Calculated properties

Task: estimate the HSE06+D3 result for octahydridosilsesquioxane (Si2O3H2).
Answer: cell volume (hexagonal axes, 84 atoms) 1079 Å³

Q: What does optPBE-vdW give for triclinic C14H4Cl6N4 (space group P-1)?
A: The cell volume is 393.8 Å³, the number of formula units Z is 1 and the volume per atom is 14.07 Å³.

Q: What does GGA-PBEsol give for rhombohedral Y2PbSnO6 (space group R-3)?
A: The cell volume (hexagonal axes) is 458.0 Å³, the number of atoms in the cell is 30 and the volume per atom is 15.27 Å³.

Q: What does GGA-PBEsol give for monoclinic RhCo6 (space group C2/m)?
A: The cell volume is 153.2 Å³ and the number of formula units Z is 2.

Task: estimate the OFR2 result for trigonal U2PN2 (space group P-3m1) (remark: doubtful).
Answer: cell volume 80.71 Å³, number of atoms in the cell 5 and volume per atom 16.14 Å³

Task: estimate the r²SCAN result for tetragonal ScAg2Si2 (space group I4/mmm).
Answer: cell volume 174.2 Å³ and number of formula units Z 2

Q: What does LAK give for tetragonal YbFeIn5 (space group P4/mmm) (remark: not the ground state)?
A: The cell volume is 174.6 Å³ and the number of atoms in the cell is 7.

Q: What does r²SCAN give for cubic NbCo2Ti (space group Fm-3m)?
A: The cell volume (16 atoms) is 223.8 Å³.

Q: What does HSE06 give for Zn3P2S8 (space group P-4n2)?
A: The cell volume is 569.7 Å³, the number of atoms in the cell is 26 and the volume per atom is 21.91 Å³.

Q: What does TPSS give for hexagonal YbPt5 (space group P6/mmm)?
A: The cell volume is 108.1 Å³ and the number of atoms in the cell is 6.

Task: estimate the r2SCAN+rVV10 result for monoclinic CuC2N4H3 (space group P2_1/c).
Answer: cell volume (Z = 4) 361.6 Å³

Q: What does EAM (force field) give for orthorhombic Ti6Co5Ni (space group Immm)?
A: The cell volume (24 atoms) is 340.2 Å³ and the volume per atom is 14.17 Å³.

Q: What does r²SCAN give for hexagonal Mo2Ga2C (space group P6_3/mmc)?
A: The cell volume is 144.5 Å³ and the number of formula units Z is 2.

Task: estimate the PET-MAD-S 1.6 (machine-learned potential) result for tetragonal Sr2ScLaIr (space group P4/mmm).
Answer: cell volume (Z = 1) 188.0 Å³

Q: What does GGA-PBEsol give for LuTaS4 (space group P2/c)?
A: The cell volume (Z = 2) is 245.8 Å³.

Q: What does r2SCAN+rVV10 give for orthorhombic KNa2BiF6 (space group Pmn2_1)?
A: The cell volume is 268.8 Å³ and the number of formula units Z is 2.

Task: estimate the r²SCAN result for tetragonal HfV2Co (space group P4mm).
Answer: cell volume 234.1 Å³ and number of atoms in the cell 16

Task: estimate the r²SCAN result for monoclinic Au2GaSi2 (space group P2_1/m).
Answer: cell volume 1538 Å³ and number of formula units Z 16

Q: What does r²SCAN give for SrCaHf2Sb4 (space group P2/m)?
A: The cell volume is 232.6 Å³ and the number of atoms in the cell is 8.

Q: What does HSE06 give for orthorhombic BaAg2ZnSi (space group Imm2)?
A: The cell volume is 230.7 Å³ and the number of atoms in the cell is 10.

Task: estimate the r²SCAN result for orthorhombic ZnSb2 (space group Pna2_1).
Answer: cell volume 374.0 Å³ and number of formula units Z 4

Q: What does r²SCAN give for Ba2CoAgN (space group P4/mmm)?
A: The cell volume (5 atoms) is 118.5 Å³ and the volume per atom is 23.69 Å³.

Task: estimate the r²SCAN result for orthorhombic Sc2S2Se (space group Immm).
Answer: cell volume 228.8 Å³, number of atoms in the cell 10 and volume per atom 22.88 Å³

Task: estimate the GGA-PBEsol result for triclinic ordered Cs1.5Rb0.5PdTe1.5Se0.5 (space group P1).
Answer: cell volume (10 atoms) 349.4 Å³ and volume per atom 34.94 Å³

Q: What does r²SCAN give for tetragonal Zr2WAl2 (space group P4/mbm)?
A: The cell volume is 185.2 Å³ and the number of atoms in the cell is 10.

Q: What does r²SCAN give for trigonal GeSi5 (space group P3m1)?
A: The cell volume (6 atoms) is 123.0 Å³.

Task: estimate the r²SCAN result for orthorhombic RbSrInO3 (space group Cmcm).
Answer: cell volume 450.0 Å³, number of atoms in the cell 24 and volume per atom 18.75 Å³

Q: What does LDA give for cubic Sr (space group Fm-3m)?
A: The cell volume is 193.9 Å³ and the number of atoms in the cell is 4.

Q: What does revPBE+D3 give for hexagonal Yb2Ni12P7 (space group P-6)?
A: The cell volume (21 atoms) is 245.1 Å³.

Task: estimate the r2SCAN+rVV10 result for trigonal K2BH4 (space group P3m1).
Answer: cell volume (Z = 1) 146.8 Å³

Task: estimate the HSE06 result for ZnInAlSe2S2 (space group C2).
Answer: cell volume 344.3 Å³, number of atoms in the cell 14 and volume per atom 24.59 Å³

Q: What does LDA give for trigonal PbSi11 (space group P3m1)?
A: The cell volume is 248.3 Å³ and the number of formula units Z is 1.